Computed values

DFT-HSE06 gives a defect pair of F at the O position and a vacancy on the La sublattice in hexagonal lanthanum sesquioxide (P$\bar{3}$m1) (remark: F_O–v_La can rearrange into a lower defect; shallow levels aren't counted) a q$_{min}$ (most negative stable charge) of -4 e.

DFT-HSE06 gives a defect pair of Al on a lattice site and Ga on a lattice site in germanium-I (remark: shallow levels aren't counted) a q$_{min}$ (most negative stable charge) of -2 e.

DFT-HSE06 predicts that Zn at the Sn position in tetragonal rutile tin(IV) oxide (remark: shallow levels aren't counted) has a q$_{min}$ (most negative stable charge) of -2 e.

DFT-HSE06 predicts that Al on Ti's site next to Nb on Ti's site in anatase TiO2 (I41/amd) (remark: shallow levels aren't counted) has a q$_{min}$ (most negative stable charge) of 0 e.